{"formula": "In6Ga2TeSe7", "case": "neutral Ga-on-Se antisite (site 4 of 7) in a sheet, 32-atom cell", "xc": "r²SCAN", "height between the outermost atoms [Å]": 5.443, "mean outward shift of the defect site's first shell of neighbours [Å]": 0.171, "largest shift of a host atom [Å]": 0.258}